Computed values

KTlGeTe3 (P-1); r2SCAN+rVV10; E_f: -0.48 eV per atom